First-principles data

BLYP predicts that Pd2AuInSn (P3m1, No. 156) has a formation energy of -0.33 eV per atom.
DFT-r2SCAN gives HfTaMo (I4mm, No. 107) a formation energy of -0.05 eV per atom.